Within r²SCAN, C₂SSeTi₄ in P6̄m2, No. 187 is found to have a principal component of the electric field gradient at the carbon site of 0.33 ×10²¹ V/m², an asymmetry parameter of the electric field gradient at C of 0.00, a principal component of the electric field gradient at the selenium site of 5.82 ×10²¹ V/m², an asymmetry parameter of the electric field gradient at Se of 0.00, a principal component of the electric field gradient at the sulfur site of 1.93 ×10²¹ V/m² and an asymmetry parameter of the electric field gradient at S of 0.00.